First-principles data

compound & symmetry & method & result \\
\hline
Ti$_6$RuRh$_5$ & Immm, #71 & r2SCAN & 3d orbital population per Ti atom (occupied states) 2.8; occupied Ti 3d band centre relative to E$_F$ -2.82 eV; 4d orbital population per Ru atom (occupied states) 7.4; occupied Ru 4d band centre relative to E$_F$ -3.22 eV; 4d orbital population per Rh atom (occupied states) 8.3; occupied Rh 4d band centre relative to E$_F$ -3.61 eV \\
Cu2FeGeTe4 & I-42m & r2SCAN+rVV10 & 3d orbital population per Cu atom (occupied states) 9.8; VBM-referenced center of mass of the occupied Cu 3d partial DOS -2.56 eV; 3d orbital population per Fe atom (occupied states) 6.5; VBM-referenced center of mass of the occupied Fe 3d partial DOS -3.19 eV; 4s orbital population per Ge atom (occupied states) 1.5; VBM-referenced center of mass of the occupied Ge 4s partial DOS -9.44 eV \\
Li2Co(PO4)F & Pnma & r2SCAN+U & 3d orbital population per Co atom (occupied states) 7.2; VBM-referenced center of mass of the occupied Co 3d partial DOS -2.33 eV; 3p orbital population per P atom (occupied states) 1.1; VBM-referenced center of mass of the occupied P 3p partial DOS -5.86 eV; 2p orbital population per O atom (occupied states) 5.1; VBM-referenced center of mass of the occupied O 2p partial DOS -3.62 eV \\
Co$_2$CrGa & P4/mmm, #123 & r2SCAN & 3d orbital population per Co atom (occupied states) 7.9; occupied Co 3d band centre relative to E$_F$ -2.00 eV; 3d orbital population per Cr atom (occupied states) 5.1; occupied Cr 3d band centre relative to E$_F$ -2.08 eV; 4s orbital population per Ga atom (occupied states) 1.1; occupied Ga 4s band centre relative to E$_F$ -7.54 eV \\
Pd2Si3 & P63/mmc & r2SCAN & 4d orbital population per Pd atom (occupied states) 9.2; occupied Pd 4d band centre relative to E$_F$ -4.78 eV; 3p orbital population per Si atom (occupied states) 2.7; occupied Si 3p band centre relative to E$_F$ -4.28 eV \\
LaRh$_2$Al$_9$ & I4$_1$/amd, #141 & r2SCAN & 5d orbital population per La atom (occupied states) 2.4; occupied La 5d band centre relative to E$_F$ -2.66 eV; 4f orbital population per La atom (occupied states) 0.2; occupied La 4f band centre relative to E$_F$ -1.50 eV; 4d orbital population per Rh atom (occupied states) 8.5; occupied Rh 4d band centre relative to E$_F$ -3.52 eV \\
CaLaMg4 & Imm2 & r2SCAN & 5d orbital population per La atom (occupied states) 3.0; occupied La 5d band centre relative to E$_F$ -1.11 eV; 4f orbital population per La atom (occupied states) 0.1; occupied La 4f band centre relative to E$_F$ -0.68 eV \\
AgAuGa & P$\bar{6}$m2, #187 & r2SCAN & 4d orbital population per Ag atom (occupied states) 9.8; occupied Ag 4d band centre relative to E$_F$ -5.05 eV; 5d orbital population per Au atom (occupied states) 9.6; occupied Au 5d band centre relative to E$_F$ -5.15 eV; 4s orbital population per Ga atom (occupied states) 1.4; occupied Ga 4s band centre relative to E$_F$ -6.61 eV \\
C$_2$H$_{10}$Ga$_2$Ge$_4$N$_2$O$_{12}$ & P$\bar{1}$, #2 & r2SCAN+rVV10 & 2p orbital population per N atom (occupied states) 3.9; VBM-referenced center of mass of the occupied N 2p partial DOS -6.25 eV; 1s orbital population per H atom (occupied states) 0.6; VBM-referenced center of mass of the occupied H 1s partial DOS -5.26 eV; 4s orbital population per Ga atom (occupied states) 0.5; VBM-referenced center of mass of the occupied Ga 4s partial DOS -5.31 eV \\
C$_{12}$H$_{12}$N$_4$O$_4$Zn & P$\bar{1}$, #2 & r2SCAN+rVV10 & 2p orbital population per N atom (occupied states) 3.1; VBM-referenced center of mass of the occupied N 2p partial DOS -5.19 eV; 1s orbital population per H atom (occupied states) 0.7; VBM-referenced center of mass of the occupied H 1s partial DOS -5.69 eV \\
Bi$_2$FeGaO$_6$ & Cm, #8 & r2SCAN+U & 6s orbital population per Bi atom (occupied states) 1.8; VBM-referenced center of mass of the occupied Bi 6s partial DOS -8.40 eV; 6p orbital population per Bi atom (occupied states) 1.3; VBM-referenced center of mass of the occupied Bi 6p partial DOS -3.51 eV; 3d orbital population per Fe atom (occupied states) 5.7; VBM-referenced center of mass of the occupied Fe 3d partial DOS -5.40 eV \\
C$_{12}$H$_{26}$N$_8$O$_{10}$Pt & P$\bar{1}$, #2 & r2SCAN+rVV10 & 5d orbital population per Pt atom (occupied states) 8.5; VBM-referenced center of mass of the occupied Pt 5d partial DOS -0.87 eV; 2p orbital population per C atom (occupied states) 2.6; VBM-referenced center of mass of the occupied C 2p partial DOS -4.89 eV; 2p orbital population per O atom (occupied states) 4.6; VBM-referenced center of mass of the occupied O 2p partial DOS -3.77 eV \\
Y$_3$MgZn$_2$ & P4/mmm, #123 & r2SCAN & 4d orbital population per Y atom (occupied states) 2.5; occupied Y 4d band centre relative to E$_F$ -1.50 eV; 3d orbital population per Zn atom (occupied states) 9.9; occupied Zn 3d band centre relative to E$_F$ -7.18 eV \\
Ba3Au4Ge2 & C2/m & r2SCAN & 4p orbital population per Ge atom (occupied states) 3.6; occupied Ge 4p band centre relative to E$_F$ -2.01 eV \\
Pt$_3$Cu$_4$ & Imm2, #44 & r2SCAN & 5d orbital population per Pt atom (occupied states) 9.1; occupied Pt 5d band centre relative to E$_F$ -3.18 eV; 3d orbital population per Cu atom (occupied states) 9.8; occupied Cu 3d band centre relative to E$_F$ -2.56 eV \\
Zr$_2$Ni$_3$Ga & P6$_3$/mmc, #194 & r2SCAN & 4p orbital population per Ga atom (occupied states) 2.7; occupied Ga 4p band centre relative to E$_F$ -3.30 eV \\
Ca3Al2Ge4 & C2/m & r2SCAN & 3p orbital population per Al atom (occupied states) 2.1; occupied Al 3p band centre relative to E$_F$ -4.06 eV; 4s orbital population per Ge atom (occupied states) 1.5; occupied Ge 4s band centre relative to E$_F$ -7.99 eV; 4p orbital population per Ge atom (occupied states) 3.5; occupied Ge 4p band centre relative to E$_F$ -2.02 eV \\
C$_{44}$H$_{32}$ & P$\bar{1}$, #2 & r2SCAN+rVV10 & 2p orbital population per C atom (occupied states) 3.1; VBM-referenced center of mass of the occupied C 2p partial DOS -6.07 eV; 1s orbital population per H atom (occupied states) 0.7; VBM-referenced center of mass of the occupied H 1s partial DOS -5.89 eV \\
Fe$_4$O$_5$F$_3$ & P$\bar{1}$, #2 & r2SCAN+U & 3d orbital population per Fe atom (occupied states) 5.6; VBM-referenced center of mass of the occupied Fe 3d partial DOS -5.85 eV; 2p orbital population per O atom (occupied states) 5.1; VBM-referenced center of mass of the occupied O 2p partial DOS -2.68 eV; 2p orbital population per F atom (occupied states) 5.7; VBM-referenced center of mass of the occupied F 2p partial DOS -4.81 eV \\
C$_{15}$H$_{13}$BrN$_2$ & P$\bar{1}$, #2 & r2SCAN+rVV10 & 4p orbital population per Br atom (occupied states) 5.0; VBM-referenced center of mass of the occupied Br 4p partial DOS -2.54 eV \\
Zr6PdP2 & P-62m & r2SCAN & 4d orbital population per Zr atom (occupied states) 3.1; occupied Zr 4d band centre relative to E$_F$ -1.81 eV; 4d orbital population per Pd atom (occupied states) 9.0; occupied Pd 4d band centre relative to E$_F$ -4.42 eV; 3p orbital population per P atom (occupied states) 3.8; occupied P 3p band centre relative to E$_F$ -3.86 eV \\
Cu$_2$Ag$_5$ & I4/mmm, #139 & r2SCAN & 3d orbital population per Cu atom (occupied states) 9.8; occupied Cu 3d band centre relative to E$_F$ -2.53 eV; 4d orbital population per Ag atom (occupied states) 9.9; occupied Ag 4d band centre relative to E$_F$ -4.93 eV \\
NiAu3 & P4/mmm & r2SCAN & 3d orbital population per Ni atom (occupied states) 8.9; occupied Ni 3d band centre relative to E$_F$ -1.29 eV; 5d orbital population per Au atom (occupied states) 9.7; occupied Au 5d band centre relative to E$_F$ -4.43 eV \\
Ce$_7$IrBr$_{12}$ & R$\bar{3}$, #148 & r2SCAN+U & 5d orbital population per Ce atom (occupied states) 1.7; occupied Ce 5d band centre relative to E$_F$ -3.43 eV; 4f orbital population per Ce atom (occupied states) 1.2; occupied Ce 4f band centre relative to E$_F$ -1.42 eV; 5d orbital population per Ir atom (occupied states) 7.6; occupied Ir 5d band centre relative to E$_F$ -3.16 eV \\